Computed values

Al7P4As3 in R3, No. 146 by r²SCAN => unit-cell volume (hexagonal axes) 903.4 Å³, number of formula units Z 3, volume per atom 21.51 Å³
Sc3AlB8 in P6/mmm, No. 191 by r²SCAN => volume of the unit cell (12 atoms) 115.2 Å³
Mg3SeTe2 in C222, No. 21 by DFT-LDA => conventional cell volume 315.6 Å³, number of formula units Z 2
PtFeNi6 in Cmmm by r²SCAN => cell volume V 363.9 Å³, number of atoms in the cell 32
tetragonal TlInSe2 in I4/mcm, No. 140 by DFT-LDA => cell volume V 410.9 Å³, number of atoms in the cell 16, volume per atom 25.68 Å³
Fr2NaGaCl6 in Fm-3m, No. 225 by r²SCAN+rVV10 => cell volume V 1104 Å³, number of atoms in the cell 40, volume per atom 27.59 Å³
wurtzite InAs in P6_3mc, No. 186 by r²SCAN => cell volume 114.0 Å³, number of formula units Z 2, volume per atom 28.49 Å³
TiPb2C3 in P3m1 by GGA-PBEsol => cell volume V 96.45 Å³, number of formula units Z 1
Hf3IrAl3Si2 in P-62m by TPSS => unit cell volume 147.7 Å³, number of formula units Z 1
layered trirutile LiNbMoO6 by r²SCANh => unit-cell volume (Z = 2) 200.2 Å³
Sc3Ni3Al in Cmcm, No. 63 by r²SCAN => cell volume (Z = 4) 452.8 Å³
cubic Laves phase ScCo2 by SevenNet-l3i5 (machine-learned potential) => cell volume V (24 atoms) 326.0 Å³